Computed values

[GFN1-xTB (tight binding)] Mo3LiS6 [P-3m1, no. 164]: unit-cell volume = 162.0 Å³, number of formula units Z = 1
[PBEsol] Sn2InPd3 [P-6m2, no. 187]: unit-cell volume (6 atoms) = 120.2 Å³
[MACE-MPA-0 (machine-learned potential)] BaSrPb2S4O16 [Pm]: unit-cell volume = 342.9 Å³, number of formula units Z = 1
[mBEEF] TiSiO4 [I-4m2]: unit-cell volume (12 atoms) = 119.7 Å³, volume per atom = 9.977 Å³
[r2SCAN] MgGe [P4/mmm]: unit-cell volume (Z = 1) = 37.50 Å³
[PBEsol] CoNbZrSi2 [I-4m2, no. 119]: unit-cell volume (Z = 2) = 155.4 Å³
[PBEsol] Ca4RbKCs2Sb4 [I4mm, no. 107]: unit-cell volume = 972.5 Å³, number of atoms in the cell = 24
[r²SCAN+rVV10] Mo2Tl3Cl9 [R3m, no. 160]: unit-cell volume (hexagonal axes, Z = 3) = 1066 Å³, volume per atom = 25.39 Å³
[CHGNet 0.3.0 (machine-learned potential)] NiGeO3 [Cmcm]: unit-cell volume (Z = 4) = 191.2 Å³
[HSE06] BaRa2TeO6 [Fm-3m, no. 225]: unit-cell volume (40 atoms) = 701.2 Å³
[r2SCAN] NbHfCS [P-6m2, no. 187]: unit-cell volume (Z = 2) = 114.2 Å³
[PBEsol] Fe2Ru4InGa [P4/mmm]: unit-cell volume (8 atoms) = 109.5 Å³, volume per atom = 13.69 Å³